DFT results

compound & space group & functional & σ_abs/V for a small spherical nanoparticle in water at λ = 400–700 nm [μm²/μm³] & σ_abs/V for a small spherical nanoparticle in water at λ = 700–1350 nm [μm²/μm³] \\
\hline
Mn3Co2 & #166 & DFT-r2SCAN & 9.9 & 3.7 \\
Mg8Pd2Ga & #8 & DFT-r2SCAN & 13 & 3.4 \\